monoclinic lithium manganese fluoride LiMnF4 (C2/c) by r²SCAN+U+rVV10 -> cell volume V 253.7 Å³, number of formula units Z 4
rhombohedral aluminum tantalum nitride AlTa2N3 (R3m) by r²SCAN -> unit cell volume (hexagonal axes, 18 atoms) 192.1 Å³
Tm3Ru2Ge3 (Cmcm) by r²SCAN -> unit cell volume 616.3 Å³, number of formula units Z 4
monoclinic In4SSeTe4 (Cm) by r²SCAN+D3(BJ) -> unit cell volume 585.8 Å³, number of formula units Z 2